First-principles data

[MACE-MPA-0 (machine-learned potential)] PbSrSe₂ [R-3m]: unit cell volume (hexagonal axes) = 371.5 Å³, number of formula units Z = 3